Computed values

[DFT-r2SCAN] Hf2Nb3 (I4/mmm, No. 139): photon-energy span of the hyperbolic band = 0.00 eV, CIELAB chroma = 12, CIE L* = 75, redness (a*) = 11, color coordinate b* = 4, minimum plasma energy over polarizations = 4.63 eV
[DFT-r2SCAN] Ca2CdIn (Fm-3m, No. 225): photon-energy span of the hyperbolic band = 0.00 eV, CIELAB chroma = 7, CIE L* = 78, redness (a*) = 1, color coordinate b* = -7, minimum plasma energy over polarizations = 5.40 eV
[DFT-r2SCAN] Cr4AlB4 (Immm, No. 71): photon-energy span of the hyperbolic band = 0.03 eV, CIELAB chroma = 7, CIE L* = 80, redness (a*) = -2, color coordinate b* = 7, minimum plasma energy over polarizations = 1.07 eV
[DFT-r2SCAN] ordered Mg0.75Hg0.25 (P6_3/mmc, No. 194): photon-energy span of the hyperbolic band = 0.00 eV, CIELAB chroma = 4, CIE L* = 90, redness (a*) = 3, color coordinate b* = -3, minimum plasma energy over polarizations = 6.23 eV
[DFT-r2SCAN] PdZnAs (F-43m, No. 216): photon-energy span of the hyperbolic band = 0.00 eV, CIELAB chroma = 6, CIE L* = 70, redness (a*) = 2, color coordinate b* = -6, minimum plasma energy over polarizations = 6.44 eV
[DFT-r2SCAN] ReSi (P2_13, No. 198): photon-energy span of the hyperbolic band = 0.00 eV, CIELAB chroma = 2, CIE L* = 73, redness (a*) = -2, color coordinate b* = -1, planar-surface αs = 50 %
[DFT-r2SCAN] Mg5InGa (Ima2, No. 46): photon-energy span of the hyperbolic band = 0.00 eV, CIELAB chroma = 2, CIE L* = 90, redness (a*) = 1, color coordinate b* = -1, minimum plasma energy over polarizations = 4.96 eV
[DFT-r2SCAN] CaAs9 (R-3m): photon-energy span of the hyperbolic band = 0.00 eV, CIELAB chroma = 4, CIE L* = 94, redness (a*) = -1, color coordinate b* = -4, minimum plasma energy over polarizations = 2.07 eV
[DFT-r2SCAN] Y2AlGe2 (P4/mbm, No. 127): photon-energy span of the hyperbolic band = 0.00 eV, CIE L* = 79, minimum plasma energy over polarizations = 3.03 eV, planar-surface αs = 47 %, plasmonic quality factor −ε1/ε2 at 800 nm = 0.00, reflectance (800 nm) = 49 %
[r2SCAN+rVV10] Ba2Pt (R-3m): photon-energy span of the hyperbolic band = 0.00 eV, CIELAB chroma = 25, CIE L* = 68, redness (a*) = -10, color coordinate b* = 23, minimum plasma energy over polarizations = 2.59 eV
[DFT-r2SCAN] CaTlIn (P6_3mc, No. 186): photon-energy span of the hyperbolic band = 0.05 eV, CIELAB chroma = 3, CIE L* = 87, redness (a*) = -1, color coordinate b* = 3, minimum plasma energy over polarizations = 1.66 eV
[DFT-r2SCAN] LiMgPd (P4/nmm, No. 129): photon-energy span of the hyperbolic band = 0.00 eV, CIELAB chroma = 12, CIE L* = 89, redness (a*) = -2, color coordinate b* = 11, minimum plasma energy over polarizations = 5.68 eV